First-principles data

crystal  symmetry  method  reflectance at 450 nm [%]  reflectance at 550 nm [%]  reflectance at 633 nm [%]  reflectance at 650 nm [%]
CePt5  P6/mmm  r²SCAN  61  66  65  65
CHf3Pt  Cmcm  r²SCAN  46  52  55  56
CoGa5  I4/mcm  r²SCAN  62  65  66  65
ZrIrPdSn  F-43m  r²SCAN  43  48  48  47
Ag5Mg2Sn2  Amm2  r²SCAN  72  70  71  72
AlTa2V3  R-3m  r²SCAN  55  59  59  59
LaSiZn  Pmmm  r²SCAN  46  46  45  45
CaPd2In2  P21/m  r²SCAN  46  54  61  62
Sc4TaRh5  P4/mmm  r²SCAN  32  42  53  55
HfZrPd2  Pmc21  r²SCAN  44  51  55  55
As8CuPt3  R-3  r²SCAN  54  51  52  52
La2NNiP  P21/m  r²SCAN  36  39  39  39
AgCu8Sc3  P3m1  r²SCAN  51  55  57  58
Zr2Pd3Cu4  C2/m  r²SCAN  53  50  50  50
Ag5Al  Pmmn  r²SCAN  62  75  87  89
Sr3Au2Ga9  Immm  r²SCAN  63  63  61  62
laitakarite (Bi4Se3)  -  r²SCAN+rVV10  58  52  49  49
AgBaSe2  P4/nmm  r²SCAN+rVV10  19  12  21  26
AgAs2Y  P4/nmm  r²SCAN  41  46  48  48
Cu4MgScSn2  P4/mmm  r²SCAN  60  65  62  62
RhAl2  I4/mmm  r²SCAN  43  42  44  43
AgBa2Pd3  R-3m  r²SCAN  48  42  49  49
AlNiSi2Sr  I-4m2  r²SCAN  43  48  44  44
Au8Ga2Sc  C2/m  r²SCAN  65  66  66  66